Simulation summary

At the SevenNet-0 (machine-learned potential) level, ScRhZn4 (F-43m) (+1.2% uniaxial strain along [001]) shows an E(ε) − E(0) of 0.191 meV atom⁻¹ and a tension-positive uniaxial stress of 0.341 GPa. At the r²SCAN level, CdAs2 (P21/c) shows a ΔEf of -0.14 eV per atom. As measured, CdAs2 (I4122) has a formation enthalpy of -17.6 kJ/mol, or -0.0608 eV/atom (298.15 K). At the r²SCAN level, MgTaPt6 (P4/mmm) shows an average Bader volume of Mg of 5.1 Å3, an average Bader volume of Ta of 11.4 Å3 and an average Bader volume of Pt of 17.8 Å3. According to r²SCAN, Sr2NiO3 (Immm) (remark: without LO-TO splitting) has a highest Γ-point phonon frequency of 553 cm^-1. At the HSE level, RbSnInBr5Cl (P1) (remark: doubtful: the cells may differ in a second way, such as a distortion that only some of them made, so their differences needn't come from the stated change) shows a calculated bandgap energy of 3.20 eV. At the r2SCAN+U level, a randomly mixed alloy of NiTi0.25Mn0.75O3 (R-3) shows a mean absolute spin magnetic moment within Ni atomic spheres of 1.66 μB, a mean absolute spin magnetic moment within Mn atomic spheres of 2.56 μB and a mean absolute spin magnetic moment within O atomic spheres of 0.07 μB. According to GGA-PBEsol, Lu2Ge2O5 (P-3m1) (on the lattice of Sc2Ge2O5) has a harmonic average of the effective mass of holes over crystal directions of 1.097 m0. At the r2SCAN+rVV10 level, Cs2Np2ZrSe6 (C2/m) shows an effective mass of electrons of 0.44 m0. According to HSE, BaPd2BiSb (P2_1/m) has a calculated bandgap energy of 0.00 eV. According to GW (G0W0@HSE06), InPO4 (P6222) has a calculated direct gap Eg,dir of 6.946 eV. At the r2SCAN+rVV10 level, Rb3PbGe2Cl9 (P-3m1) shows a cell volume per atom of 30.3 Å^3/atom. According to r2SCAN + spin-orbit coupling, electrons in Tl3BSe3 (P21/m) (remark: The undoped crystal's own electrons and holes change the coefficient by 10 μV/K or more up to 10¹⁸ per cm³ at 900 K, and the second set's often at heavier doping and lower temperature too. Those values hang on the gap, and on giving electrons and holes the same relaxation time. r2SCAN usually makes a gap too narrow. HSE06 gives these bands a gap of 1.10 eV) has a thermoelectric power (TEP) at 600 K with doping of 1e+18 per cubic centimetre of -600 uV/K, a thermoelectric power (TEP) at 600 K with doping of 1e+19 per cubic centimetre of -402 uV/K, a thermoelectric power (TEP) at 600 K with doping of 1e+20 per cubic centimetre of -209 uV/K and a thermoelectric power (TEP) at 600 K with doping of 1e+21 per cubic centimetre of -59 uV/K. According to r2SCAN+rVV10, GaGeAsSe (P3m1) (temperature: 300 K) has a lattice thermal conductivity along the a axis within a single 100 nm grain of 12 W/m-K, a phonon thermal conductivity in the b direction inside one 100 nm grain of 12 W/m-K and a lattice thermal conductivity κL of an individual 100 nm crystallite along the c axis of 0.97 W/m-K. At the r2SCAN shifted to the HSE06 gap level, BaCa(BO3)F (Cm) shows a zero-frequency electronic refractive index of 1.66, an optical dielectric constant of 2.75, a RI at 589 nm of 1.67, a birefringence Δn at long wavelengths of 0.026, a birefringence at 589 nm of 0.027 and a Vd of 63. At the r2SCAN+rVV10 level, AgBiP2S6 (P-1) shows an electron mass 17° off the [1−1−1] direction of 0.33 m0, an electron mass 12° off the [1−11] direction of 0.44 m0 and an electron mass 18° off the [110] direction of 0.64 m0. At the GGA-PBEsol level, RbKPdBr4 (Pmmm) shows a cell volume per atom of 34.7 Å^3/atom. According to r2SCAN with HSE06 band edges, Bi_Si in alpha-quartz SiO2 (P3_221) has a number of unpaired electrons in the +1 charge state of 0.00, a number of unpaired electrons in the 0 charge state of 1 and a number of unpaired electrons in the -1 charge state of 0.00. At the r²SCAN level, RuZn2Ga (P2_1/m) shows an average Bader volume of Ru of 17.7 Å3, an average Bader volume of Zn of 12.3 Å3 and an average Bader volume of Ga of 13.0 Å3. At the r²SCAN level, MgCd4O5 (I4/mmm) (remark: has imaginary modes) shows an optical dielectric constant of 5.19, an optical refractive index of 2.28, a linear birefringence of 0.039, a sub-bandgap reflectance of 0.152, an electronic contribution to the polarizability of 17.3 Å³ per formula unit and a highest polar LO phonon frequency of 613 cm^-1. According to GGA-PBEsol, Cd2NiO3 (P-3m1) (spin-parallel state) has a magnetic moment of 0.33 μB per atom. According to r2SCAN+U, KSr2NpCl8 (P2/m) has a magnetic moment of 0.33 μB per atom. At the r2SCAN+rVV10 level, CsRbPb2As2 (P3m1) shows a DOS effective mass md* of the conduction band of 0.36 m0, an effective DOS Nc (T = 300 K) of 5.3e+18 cm^-3, an energy separation between the two lowest conduction bands of 0.21 eV, an effective mass of holes of 0.46 m0, a hole DOS mass mdh of 1.5 m0 and a 300 K effective density of valence-band states NV of 4.5e+19 cm^-3. According to r²SCAN, V7Zn (R-3m) has a ħω_p of 3.96 eV, a vF,rms of 2.95 ×10⁵ m/s, a ρλ of 9.89 ×10⁻¹⁶ Ω m², a smallest intraband plasma frequency of 3.88 eV, a maximum plasma frequency of 4.11 eV and a ρ0λ along the best axis of 9.22 ×10⁻¹⁶ Ω m². At the PET-MAD-S 1.6 (machine-learned potential) level, Ti4InSnC2 (P-6m2) shows a cell volume per atom of 15.0 Å^3/atom.